First-principles data

Crystal, Space group, System, Method, Remark, Seebeck coefficient at 300 K (doping 1e+18 per cm³) [μV/K], Seebeck coefficient at 300 K (doping 1e+19 per cm³) [μV/K], Seebeck coefficient at 300 K (doping 1e+20 per cm³) [μV/K], Seebeck coefficient at 300 K (doping 1e+21 per cm³) [μV/K]
Na2(NH3)2B12H12, P-3m1, positive charge carriers (holes), r2SCAN + spin-orbit coupling, "The holes are so heavy that they may hop rather than move in bands, which the calculation assumes", 805, 607, 408, 210
SrYAgTe2Se, Cmcm, holes, HSE06 + spin-orbit coupling, -, 411, 228, 101, 25